compound	symmetry	case	method	result
CuPt-ordered In2AsP	R3m	Sn on In's site, site 3a at 0 0 0	r2SCAN+rVV10 with HSE06 band edges	donor level (+/0) above E_v 0.82 eV; donor level (+/0) below E_c 0.01 eV
hexagonal La2O3	No. 164	La-site Co (CoLa)	r2SCAN with HSE06 band edges	double acceptor level (-/2-) above E_v 4.15 eV; double acceptor level (-/2-) below E_c 1.14 eV; triple acceptor level (2-/3-) above E_v 4.52 eV; triple acceptor level (2-/3-) below E_c 0.77 eV; transition level (3-/4-) above E_v 5.11 eV
CsCdAsSe3	No. 14	Cd vacancy (VCd)	r2SCAN+rVV10 with HSE06 band edges	transition level (2+/0) above E_v 0.46 eV; transition level (2+/0) below E_c 2.37 eV; transition level (0/2-) above E_v 1.35 eV; transition level (0/2-) below E_c 1.48 eV
BaBPO5	P3221	B vacancy	hybrid DFT (HSE06)	donor level (+/0) above E_v 1.35 eV; donor level (+/0) below E_c 6.18 eV